At the r2SCAN meta-GGA level, Ti2MnPtSb2 in R3m (remark: metallic, and in good metals electrons carry most of the heat) shows a bulk over shear modulus of 1.86, a longitudinal sound speed of 4.71 km/s, a transverse sound speed of 2.63 km/s, a mean sound speed of 2.93 km/s, a Debye temperature of 326 K and a minimum lattice thermal conductivity of 0.77 W/(m K).

According to phonons alone in r2SCAN, at 300 K, LiOsPt in P3m1 has a mean free path of electrons at 300 K in r2SCAN of 15.6 nm.

At the r2SCAN meta-GGA level, the (S_C + B_C) complex in 4H-SiC shows a lowest energy found relative to the nearest pair (charge +1, 4.35 Å apart) of 0.30 eV and a lowest energy found relative to the nearest pair (charge +1, 4.36 Å apart) of 0.28 eV.

At the r2SCAN+rVV10 level, K2LaCl5 in Pnma shows an energy above hull of 0.0 meV/atom, a cohesive energy of 4.20 eV/atom and a density of 2.99 g/cm³. Measurements on it find a density of 2.89 g/cm³ (Y2HfS5 type).